Calculated properties

## CsSc8Ge2S8 (space group #10)
DFT (r2SCAN) results
cell volume V (19 atoms): 432.8 Å³
volume per atom: 22.78 Å³

## GaSc2AlB2N6 (space group Cm)
PET-OMAD-S (machine-learned potential) results
volume of the unit cell: 244.5 Å³
number of atoms in the cell: 24

## Ti3O (space group #167)
DFT (r2SCAN) results
volume of the unit cell (hexagonal axes): 326.0 Å³
number of atoms in the cell: 24
volume per atom: 13.58 Å³

## NbFe6Ge6 (space group #191)
DFT (r2SCAN) results
unit cell volume: 176.9 Å³
number of formula units Z: 1

## Zr2Ir3Cd2 (space group #166)
hybrid DFT (HSE06) results
cell volume V (hexagonal axes, 21 atoms): 394.4 Å³

## Y2Co3Al9 (space group #15)
DFT (r2SCAN) results
cell volume (56 atoms): 869.7 Å³

## PdAu4Cu3Sn4 (space group C2/m)
DFT (LDA) results
conventional cell volume (24 atoms): 418.6 Å³

## In3Ga4P4As3 (space group R3m)
HSE12s results
cell volume (hexagonal axes, Z = 3): 993.4 Å³